DFT results

Within r2SCAN, Nb3Mn3ZnGeSi in P-6 is found to have a ΔHf of -0.37 eV atom⁻¹.

Ti3Pt4 in I4/mmm (+1.6% uniaxial strain along [100], other dimensions held) was studied in r2SCAN (remark: without LO-TO splitting), where its ω_max(Γ) equals 267 cm⁻¹.

Within r2SCAN, Mo2SiGe in Cmmm is found to have a ρ of 8.159 g/cm3, an average nearest-neighbor distance ⟨dNN⟩ of 2.526 Å, a length of lattice vector a of 3.307 Å, a length of lattice vector b of 4.630 Å, a c lattice constant of 7.779 Å and an average of the 12 shortest interatomic distances from the Mo site of 2.807 Å.

Within PET-MAD-S 1.6 (machine-learned potential), AlB2P3 in P3m1 is found to have a lowest zone-center optical phonon frequency (negative if imaginary) of 117.2 cm⁻¹.

Within PBEsol, MgZr2N3 in C2/c is found to have a V/N of 11.4 A^3/atom.

Within r2SCAN, NbV2C2 in R-3m is found to have a Re(ε) at 633 nm of 1.5 and a dielectric loss factor ε″ at 633 nm wavelength of 24.

Within r2SCAN, MgHg2 in I4/mmm is found to have a total DOS at the Fermi energy calculated with SOC of 0.25 per eV per atom.

Ca2WO5 in C2 (at a temperature of 300 K) was studied in r2SCAN, where its lattice component of thermal conductivity (κl) equals 5.0 W/(m K), its monoisotopic lattice thermal conductivity equals 5.0 W/(m K), its lattice contribution to the thermal conductivity with 100 nm grains equals 3.4 W/(m K), its lattice thermal diffusivity (D_lat) equals 2.3 mm²/s, its CV/V equals 2.11 MJ/(m³ K) and its heat-capacity-weighted anharmonic linewidth-to-frequency ratio in percent equals 2.3.

Within LDA, Pb4GeSn3 in P2 is found to have a lowest zone-center optical phonon frequency (negative if imaginary) of 18.27 cm⁻¹.

Within r2SCAN, Zr3ZnC in Cmcm is found to have a B0 of 130 GPa.

Within r2SCAN, Ta2WB6 in R-3m (uniaxially strained by -1% along [11-20]) is found to have a mean density of states in a window of roughly ±0.2 eV centred on EF of 0.337 states/eV per atom, an E(ε) − E(0) of 1.525 meV per atom and a uniaxial tensile stress (negative in compression) of -5.233 GPa.

Within HSE06 + spin-orbit coupling, free holes in Bi3ScO7 in C2221 is found to have a Seebeck coefficient α for a doping density of 1e+18/cm³ at 900 K of -53 μV/K, a Seebeck coefficient α for a doping density of 1e+19/cm³ at 900 K of -47 μV/K, a Seebeck coefficient α for a doping density of 1e+20/cm³ at 900 K of 19 μV/K and a Seebeck coefficient α for a doping density of 1e+21/cm³ at 900 K of 133 μV/K.

Ca3Ni4P4 in Immm was studied in r2SCAN, where its bulk resistivity times mean free path along the axis where the product is largest equals 20.6 ×10⁻¹⁶ Ω m².

HfScRu in Pmmm was studied in r2SCAN-L, where its V/N equals 18.8 A^3/atom.

Within HSE06, albite (NaAlSi3O8) is found to have a computed Eg of 6.87 eV.

Within WC, Mo5Ru3 in Cmmm is found to have a mean density of states in a window of roughly ±0.2 eV centred on EF of 1.055 states/eV per atom.

Y2PI2 in P-3m1 was studied in r2SCAN+rVV10, where its λ_dip (reflectance) equals 740 nm and its dip reflectance equals 11 %.

Bi3SbS2Se4 in Pm was studied in PET-OMat-S+D3(BJ) (machine-learned potential), where its B0 equals 35 GPa.

BeSnAsP in Cc was studied in r2SCAN, where its V/N equals 21.0 A^3/atom.

Within r2SCAN+rVV10 with HSE06 band edges, the W (110)/polar orthorhombic hafnia-structured HfO2 (210) interface is found to have a ΦBn of 2.21 eV.

Within r2SCAN with HSE06 band edges, a substitutional oxygen impurity at the fluorine site in cubic BaF2 in Fm-3m is found to have a (+3/+2) charge transition level above the VBM of 0.54 eV, a (+3/+2) charge transition level below the CBM of 8.22 eV, a (+2/+1) charge transition level above the VBM of 0.74 eV, a (+2/+1) charge transition level below the CBM of 8.02 eV, a (+1/0) charge transition level above the VBM of 1.91 eV and a (+1/0) charge transition level below the CBM of 6.86 eV.

Y2Pd4AlSi3 in P-4m2 was studied in r2SCAN (remark: metallic, and in good metals electrons carry most of the heat), where its B/G equals 2.73, its compressional wave velocity equals 5.47 km s⁻¹, its transverse acoustic velocity equals 2.71 km s⁻¹, its Debye velocity equals 3.05 km s⁻¹, its θD equals 351 K and its theoretical minimum κL equals 0.91 W/(m K).

Lu2Pd2Sn (201) in P4/mbm was studied in the study of adsorption in HSE06 (starting from r2SCAN's structures), where its Ead of H using HSE06 equals -0.55 eV, its Ead of N using HSE06 equals -0.12 eV and its HSE06 adsorption energy difference ΔE_H* − ΔE_N* equals -0.432 eV.

Within r2SCAN, LaCoNi4 in Cmmm is found to have a saturation magnetization of 0.44 T.